r²SCAN+rVV10 gives In₂Ga₃As₃S₃ (Pmm2, No. 25) (remark: without LO-TO splitting) a highest optical phonon frequency at Γ of 373 1/cm.